First-principles data

Formula; Space group; Functional; Result
V₄Cr₂Ga₃N₃; #15; DFT (r2SCAN); "ω_p 2.14 eV; Fermi-surface rms average of v_F 1.85 ×10⁵ m/s; bulk resistivity × electron mean free path 21.7 ×10⁻¹⁶ Ω m²; ω_p,min 1.57 eV; max. plasma freq. 2.42 eV; resistivity–mean free path product along the best axis 18.3 ×10⁻¹⁶ Ω m²"
CeIr₃Si₂; #74; DFT (r2SCAN); "ω_p 2.50 eV; Fermi-surface rms average of v_F 2.57 ×10⁵ m/s; bulk resistivity × electron mean free path 30.9 ×10⁻¹⁶ Ω m²; ω_p,min 1.88 eV; max. plasma freq. 3.40 eV; resistivity–mean free path product along the best axis 18.8 ×10⁻¹⁶ Ω m²"
Ba₂Pt₃AgSi₄; #115; DFT (r2SCAN); "ω_p 4.13 eV; Fermi-surface rms average of v_F 5.15 ×10⁵ m/s; bulk resistivity × electron mean free path 15.7 ×10⁻¹⁶ Ω m²; ω_p,min 2.75 eV; max. plasma freq. 4.67 eV; resistivity–mean free path product along the best axis 12.1 ×10⁻¹⁶ Ω m²"
SrPdSi; #14; DFT (r2SCAN); "ω_p 2.53 eV; Fermi-surface rms average of v_F 4.68 ×10⁵ m/s; bulk resistivity × electron mean free path 37.2 ×10⁻¹⁶ Ω m²; ω_p,min 2.24 eV; max. plasma freq. 2.78 eV; resistivity–mean free path product along the best axis 32.6 ×10⁻¹⁶ Ω m²"
YNiAl2; Pnma; DFT (r2SCAN); "ω_p 2.63 eV; Fermi-surface rms average of v_F 3.66 ×10⁵ m/s; bulk resistivity × electron mean free path 27.4 ×10⁻¹⁶ Ω m²; ω_p,min 1.98 eV; max. plasma freq. 3.44 eV; resistivity–mean free path product along the best axis 16.7 ×10⁻¹⁶ Ω m²"
TiPd₅Au₆; #65; DFT (r2SCAN); "ω_p 3.88 eV; Fermi-surface rms average of v_F 4.60 ×10⁵ m/s; bulk resistivity × electron mean free path 16.8 ×10⁻¹⁶ Ω m²; ω_p,min 3.32 eV; max. plasma freq. 4.19 eV; resistivity–mean free path product along the best axis 14.8 ×10⁻¹⁶ Ω m²"
La₂MgZn₄Al₃; #115; DFT (r2SCAN); "ω_p 4.49 eV; Fermi-surface rms average of v_F 6.70 ×10⁵ m/s; bulk resistivity × electron mean free path 16.9 ×10⁻¹⁶ Ω m²; ω_p,min 3.74 eV; max. plasma freq. 4.82 eV; resistivity–mean free path product along the best axis 14.6 ×10⁻¹⁶ Ω m²"
SrMg2In9; P4/mmm; DFT (r2SCAN); "ω_p 6.48 eV; Fermi-surface rms average of v_F 9.75 ×10⁵ m/s; bulk resistivity × electron mean free path 12.1 ×10⁻¹⁶ Ω m²; ω_p,min 5.69 eV; max. plasma freq. 6.84 eV; resistivity–mean free path product along the best axis 11.2 ×10⁻¹⁶ Ω m²"
Tl₃CdNp₂O₉; #164; r²SCAN+U; "ω_p 1.36 eV; Fermi-surface rms average of v_F 1.74 ×10⁵ m/s; bulk resistivity × electron mean free path 50.0 ×10⁻¹⁶ Ω m²; ω_p,min 0.99 eV; max. plasma freq. 1.51 eV; resistivity–mean free path product along the best axis 41.2 ×10⁻¹⁶ Ω m²"
Ag₂AuZn₈; #12; DFT (r2SCAN); "ω_p 6.22 eV; Fermi-surface rms average of v_F 9.73 ×10⁵ m/s; bulk resistivity × electron mean free path 13.2 ×10⁻¹⁶ Ω m²; ω_p,min 5.30 eV; max. plasma freq. 6.67 eV; resistivity–mean free path product along the best axis 11.7 ×10⁻¹⁶ Ω m²"
Ti6SiC4; Cmcm; DFT (r2SCAN); "ω_p 3.00 eV; Fermi-surface rms average of v_F 3.65 ×10⁵ m/s; bulk resistivity × electron mean free path 20.8 ×10⁻¹⁶ Ω m²; ω_p,min 2.29 eV; max. plasma freq. 3.73 eV; resistivity–mean free path product along the best axis 13.7 ×10⁻¹⁶ Ω m²"
TaCrSi; #62; DFT (r2SCAN); "ω_p 1.47 eV; Fermi-surface rms average of v_F 2.37 ×10⁵ m/s; bulk resistivity × electron mean free path 56.9 ×10⁻¹⁶ Ω m²; ω_p,min 1.39 eV; max. plasma freq. 1.59 eV; resistivity–mean free path product along the best axis 51.7 ×10⁻¹⁶ Ω m²"
Ni₂Rh₂Ir; #166; DFT (r2SCAN); "ω_p 6.23 eV; Fermi-surface rms average of v_F 3.94 ×10⁵ m/s; bulk resistivity × electron mean free path 5.65 ×10⁻¹⁶ Ω m²; ω_p,min 4.79 eV; max. plasma freq. 6.83 eV; resistivity–mean free path product along the best axis 4.65 ×10⁻¹⁶ Ω m²"
Co₅Ni₄Ir; #1; DFT (r2SCAN); "ω_p 4.44 eV; Fermi-surface rms average of v_F 3.38 ×10⁵ m/s; bulk resistivity × electron mean free path 11.4 ×10⁻¹⁶ Ω m²; ω_p,min 4.28 eV; max. plasma freq. 4.54 eV; resistivity–mean free path product along the best axis 10.0 ×10⁻¹⁶ Ω m²"
SrNiZnGa; #160; DFT (r2SCAN); "ω_p 5.02 eV; Fermi-surface rms average of v_F 6.67 ×10⁵ m/s; bulk resistivity × electron mean free path 14.1 ×10⁻¹⁶ Ω m²; ω_p,min 2.63 eV; max. plasma freq. 5.86 eV; resistivity–mean free path product along the best axis 10.8 ×10⁻¹⁶ Ω m²"
ScRuH; Pmma; DFT (r2SCAN); "ω_p 3.15 eV; Fermi-surface rms average of v_F 5.34 ×10⁵ m/s; bulk resistivity × electron mean free path 28.7 ×10⁻¹⁶ Ω m²; ω_p,min 2.65 eV; max. plasma freq. 3.95 eV; resistivity–mean free path product along the best axis 22.9 ×10⁻¹⁶ Ω m²"
Y₄IrSe₂S; #74; DFT (r2SCAN); "ω_p 2.85 eV; Fermi-surface rms average of v_F 3.47 ×10⁵ m/s; bulk resistivity × electron mean free path 22.4 ×10⁻¹⁶ Ω m²; ω_p,min 2.71 eV; max. plasma freq. 2.93 eV; resistivity–mean free path product along the best axis 20.7 ×10⁻¹⁶ Ω m²"
SrGaF₆; #225; DFT (r2SCAN); "ω_p 0.87 eV; Fermi-surface rms average of v_F 0.60 ×10⁵ m/s; bulk resistivity × electron mean free path 40.9 ×10⁻¹⁶ Ω m²; spin polarization P of the electric current -100 %"
Sr₂Au₅Ge; #107; DFT (r2SCAN); "ω_p 3.78 eV; Fermi-surface rms average of v_F 7.38 ×10⁵ m/s; bulk resistivity × electron mean free path 27.2 ×10⁻¹⁶ Ω m²; ω_p,min 2.60 eV; max. plasma freq. 4.25 eV; resistivity–mean free path product along the best axis 22.0 ×10⁻¹⁶ Ω m²"
LaRhBi₃; #57; r²SCAN+rVV10; "ω_p 3.48 eV; Fermi-surface rms average of v_F 4.99 ×10⁵ m/s; bulk resistivity × electron mean free path 23.7 ×10⁻¹⁶ Ω m²; ω_p,min 1.49 eV; max. plasma freq. 4.40 eV; resistivity–mean free path product along the best axis 16.6 ×10⁻¹⁶ Ω m²"
Sc₄Pt₂AuZn; #166; DFT (r2SCAN); "ω_p 4.48 eV; Fermi-surface rms average of v_F 4.86 ×10⁵ m/s; bulk resistivity × electron mean free path 12.5 ×10⁻¹⁶ Ω m²; ω_p,min 4.11 eV; max. plasma freq. 4.65 eV; resistivity–mean free path product along the best axis 11.7 ×10⁻¹⁶ Ω m²"
Nb₄NiSi; #124; DFT (r2SCAN); "ω_p 2.71 eV; Fermi-surface rms average of v_F 2.25 ×10⁵ m/s; bulk resistivity × electron mean free path 16.2 ×10⁻¹⁶ Ω m²; ω_p,min 2.27 eV; max. plasma freq. 3.43 eV; resistivity–mean free path product along the best axis 10.6 ×10⁻¹⁶ Ω m²"
Ba₃PtIn₂; #15; DFT (r2SCAN); "ω_p 1.98 eV; Fermi-surface rms average of v_F 2.88 ×10⁵ m/s; bulk resistivity × electron mean free path 41.3 ×10⁻¹⁶ Ω m²; ω_p,min 1.27 eV; max. plasma freq. 2.87 eV; resistivity–mean free path product along the best axis 22.5 ×10⁻¹⁶ Ω m²"
Ta₂Ru₅AlB₂; #127; DFT (r2SCAN); "ω_p 3.35 eV; Fermi-surface rms average of v_F 3.79 ×10⁵ m/s; bulk resistivity × electron mean free path 18.3 ×10⁻¹⁶ Ω m²; ω_p,min 1.91 eV; max. plasma freq. 5.14 eV; resistivity–mean free path product along the best axis 8.35 ×10⁻¹⁶ Ω m²"